First-principles data

Q: What does r2SCAN+U give for BaMnRuO6 (P312)?
A: The modulus of rigidity is 32.0 GPa, the tensile modulus is 86.6 GPa, the Poisson's ratio is 0.35, the ρ is 5.03 g/cm3, the bulk modulus is 92.1 GPa and the universal anisotropy index (5G_V/GR + KV/KR − 6) is 2.7.

Task: estimate the r²SCAN result for the N_C–V_C complex in 4H-SiC.
Answer: E_bind (positive means attraction) for (N_C–V_C)³⁺ from N_C⁺ + V_C²⁺ -0.87 eV, E_bind (positive means attraction) for (N_C–V_C)²⁺ from N_C⁺ + V_C⁺ -0.34 eV, E_bind (positive means attraction) for (N_C–V_C)⁺ from N_C⁺ + V_C⁰ 0.15 eV, E_bind (positive means attraction) for (N_C–V_C)⁰ from N_C⁺ + V_C⁻ 1.12 eV and E_bind (positive means attraction) for (N_C–V_C)⁻ from N_C⁺ + V_C²⁻ 1.75 eV

Task: estimate the r²SCAN result for Na2CaHgF6 (R3).
Answer: energy above the convex hull 38 meV per atom, crystal binding energy relative to isolated atoms 3.90 eV atom⁻¹, ρ 4.54 g/cm3 and ΔEf with SOC -2.895 eV atom⁻¹

Task: estimate the r2SCAN+U+rVV10 result for Co3TeO8 (R-3m).
Answer: N(EF) 0.039 per eV per atom

Task: estimate the r2SCAN+rVV10 result for Cs2BaCdI6 (Fm-3m).
Answer: energy above the convex hull 86 meV per atom, crystal binding energy relative to isolated atoms 2.88 eV atom⁻¹, ρ 4.32 g/cm3 and ΔEf with SOC -1.478 eV atom⁻¹

Task: estimate the r2SCAN+rVV10 result for KLiNp2Te4 (Cmcm).
Answer: crystal binding energy relative to isolated atoms 4.15 eV atom⁻¹ and ρ 6.34 g/cm3

Q: What does r²SCAN give for RaAs2O6 (P-31m)?
A: The hole conductivity effective mass (directional harmonic mean) is 2.235 m_e.

Q: What does r2SCAN+U give for Ba6Y2Fe4O15 (P2/c)?
A: The energy above the convex hull is 0.0 meV per atom and the ρ is 5.47 g/cm3.

Q: What does r²SCAN give for TiWB2 (Cmcm)?
A: The ρ is 10.29 g/cm3, the E_compound − E_competing phases is 115 meV per atom, the crystal binding energy relative to isolated atoms is 6.98 eV atom⁻¹ and the density of states at the Fermi energy is 0.23 per eV per atom.

Task: estimate the r²SCAN result for the (101) surface of HfMnAu4 (P4/mmm) (9.6 Å film).
Answer: calculated bandgap energy 0.00 eV

Task: estimate the GGA-PBEsol result for Ba3Pd2Zn4 (C2/m).
Answer: N(E) within ~0.2 eV of EF 0.634 states/eV per atom, Voigt–Reuss–Hill shear modulus 12.45 GPa, E_VRH 33.93 GPa, Poisson's ratio (Voigt–Reuss–Hill average) 0.362, isotropic aggregate VP 3.019 km s⁻¹ and polycrystalline transverse sound velocity 1.403 km s⁻¹

Task: estimate the r2SCAN with HSE06 band edges result for Bi_Ba in Ba2Bi2O7 (Imma) (4a site at (0, 0, 0)) (remark: further charges may be stable; Its formation energy is below zero at every Fermi level, so either the crystal takes up this defect in bulk, or a competing phase that would limit it isn't listed).
Answer: trap level Et − Ev (0/+) 1.42 eV and donor ionization energy (0/+) 0.01 eV